First-principles data

When TiRuAu2 (P4/mmm) is calculated with OFR2, the unit cell volume (Z = 1) is 61.72 Å³.
We ran r²SCAN on InZnMg3 (C2/m) and found that its cell volume V is 412.1 Å³, its number of formula units Z is 4 and its volume per atom is 20.60 Å³.
When pyrite-type MgSe2 is calculated with LAK, the unit-cell volume (Z = 4) is 277.8 Å³ and the volume per atom is 23.15 Å³.
When Zr2NTe (Pmm2) is calculated with GGA-PBE, the cell volume (Z = 1) is 73.39 Å³.
We ran vdW-DF-cx on HgPbSeTe (R3m) and found that its unit-cell volume (hexagonal axes) is 441.8 Å³, its number of formula units Z is 3 and its volume per atom is 36.82 Å³.
When ScLiSTe (Cc) is calculated with SevenNet-l3i5 (machine-learned potential), the cell volume V (16 atoms) is 454.5 Å³.
When Cu4NaS4 (P-3m1) is calculated with r2SCAN+rVV10, the unit cell volume (9 atoms) is 154.1 Å³ and the volume per atom is 17.12 Å³.
We ran GGA-PBEsol on AlGaZn2La (Imm2) and found that its volume of the unit cell is 191.1 Å³ and its number of atoms in the cell is 10.